Calculated properties

| compound | space group | functional | result |
|---|---|---|---|
| BiTe3Zr4 | Pmmn | r2SCAN+rVV10 | energy above hull (E_hull) 31 meV per atom; cohesive energy 5.15 eV per atom; DOS(EF) 0.59 per eV per atom; unrenormalized Sommerfeld coefficient γ0 11.04 mJ/(mol K²); volumetric mass density 7.72 g/cm3; formation energy with SOC -0.893 eV per atom |
| Ni9SiTi2 | P4/mmm | DFT (r2SCAN) | energy above hull (E_hull) 5 meV per atom; cohesive energy 5.11 eV per atom; DOS(EF) 0.17 per eV per atom; unrenormalized Sommerfeld coefficient γ0 4.8 mJ/(mol K²); volumetric mass density 8.17 g/cm3 |
| Mn4Se8Sn | R-3m | DFT (r2SCAN) | energy above hull (E_hull) 47 meV per atom; cohesive energy 3.45 eV per atom; DOS(EF) 0.44 per eV per atom; unrenormalized Sommerfeld coefficient γ0 13.4 mJ/(mol K²); volumetric mass density 5.13 g/cm3; formation energy with SOC -0.650 eV per atom |
| IrNb2V | Ama2 | DFT (r2SCAN) | energy above hull (E_hull) 49 meV per atom; cohesive energy 6.63 eV per atom; DOS(EF) 0.56 per eV per atom; unrenormalized Sommerfeld coefficient γ0 5.28 mJ/(mol K²); volumetric mass density 11.18 g/cm3; formation energy with SOC -0.474 eV per atom |